First-principles data

Within DFT (r2SCAN), rhombohedral Ti2Mn3Fe (R-3m) is found to have a free-carrier plasma energy without interband screening of 2.97 eV, an energy of the lowest plasmon mode of 9.89 eV, a localized surface plasmon resonance quality factor −ε_1/ε_2 at 633 nm of 0.09, a solar-weighted absorptance of an optically thick sample of 38 %, a VLT (10 nm film) of 16 % and a spectral width of the hyperbolic regime of 0.00 eV. Within DFT (r2SCAN), K2NpF8 (I4/mmm) is found to have an E_hull of 25 meV per atom, a cohesive energy of the solid of 4.40 eV atom⁻¹, a density ρ of 3.65 g/cm3 and an E_form (SOC) of -3.232 eV atom⁻¹. Within DFT (PBEsol), Nb2C (P-3m1) (+1.5% biaxial strain in the (10-10) plane) is found to have a density of states N(E) averaged over approximately E_F ± 0.2 eV of 0.426 states/eV per atom, a ⟨v_F⟩ of 4.013 10⁵ m/s, a strain-induced change in total energy of 4.989 meV per atom and a mean in-plane stress (negative in compression) of 4.727 GPa. Within hybrid DFT (HSE06), a (001)-oriented monoclinic SrTa2V2O11 surface (Cm) (top layer a half-occupied layer of SrO2, then V, from the bulk band edges) is found to have a surface ionisation energy of 6.77 eV. TlAgThSe3 (Cmcm) was studied in r2SCAN+rVV10, where its calculated E_g^dir (with SOC) equals 2.19 eV. Within DD-RSH-CAM, O vacancy in Pb4Zr3TiO12 (Pm) (site 1b at 0.11 0.5 0.43) (remark: further charges may be stable; The perfect crystal gains by a distortion that a defect or a carrier set off in another calculation, so it is probably unstable at 0 K, and these numbers are for the undistorted form) is found to have an E(2+/1+) - E_VBM of 3.21 eV and an E(1+/0) - E_VBM of 3.68 eV. Within DFT (r2SCAN), monoclinic CuSeO4 (C2/c) (absolute temperature 300 K) is found to have a median v_g (heat carriers, highest-κ direction) of 2.4 km s⁻¹ and a κ-weighted median phonon lifetime for transport along the most conductive direction of 12 ps. Within DFT (r2SCAN), tetragonal Ga2GeSe (I-42d) (absolute temperature 600 K) is found to have a median mean free path of heat-carrying phonons of 39 nm, a v_median of heat-carrying phonons of 2.2 km s⁻¹ and a thermal-conductivity-weighted median phonon lifetime of 17 ps.